Computed values

Crystal; Space group; Functional; 3d-projected electron count per Co site in the occupied bands; Co 3d-band center vs. E_F (occupied states) [eV]; 5d-projected electron count per Ir site in the occupied bands; Ir 5d-band center vs. E_F (occupied states) [eV]; 5d-projected electron count per Pt site in the occupied bands; Pt 5d-band center vs. E_F (occupied states) [eV]
CoIr6Pt; #12; DFT-r2SCAN; 7.6; -2.74; 7.9; -3.77; 8.8; -4.48